Calculated properties

r²SCAN+rVV10 predicts that AgCd2ScSe2S2 [Cm] has a unit-cell volume of 416.0 Å³ and a number of formula units Z of 2.
DFT-HSE06 gives AuCu3-type UIn3 (remark: not the ground state) a cell volume V (4 atoms) of 100.7 Å³.
PET-OMat-S (machine-learned potential) gives TaNb2Si6 [C222] a conventional cell volume of 265.7 Å³ and a number of atoms in the cell of 18.
AM05 predicts that eulytite (bismuth orthosilicate) has a unit cell volume of 1107 Å³ and a number of atoms in the cell of 76.
DFT-r2SCAN gives LaRuAl4Si2 [P4/mmm] a cell volume (8 atoms) of 145.8 Å³ and a volume per atom of 18.23 Å³.
r²SCAN+rVV10 predicts that Mo2Te3 [P63/mcm] has a unit cell volume (10 atoms) of 250.4 Å³.
SevenNet-0 (machine-learned potential) gives rock-salt yttrium monosulphide a unit cell volume of 170.1 Å³, a number of atoms in the cell of 8 and a volume per atom of 21.27 Å³.
DFT-r2SCAN predicts that Ag2CdHfS2Te2 [Fmm2] has a unit cell volume (Z = 4) of 918.1 Å³ and a volume per atom of 28.69 Å³.
DFT-r2SCAN predicts that Sc2NiPt [Fm-3m] has a unit cell volume of 267.4 Å³ and a number of formula units Z of 4.
DFT-r2SCAN gives Cs2BiOF5 [I4mm] (remark: doubtful: two programs disagree under PBEsol) a cell volume V (Z = 2) of 406.5 Å³.
optB88-vdW predicts that CS14 [R-3m] has a cell volume V (hexagonal axes) of 1126 Å³ and a number of atoms in the cell of 45.
DFT-PBEsol gives Ag2InSeS2 [Cc] a volume of the unit cell (24 atoms) of 579.8 Å³.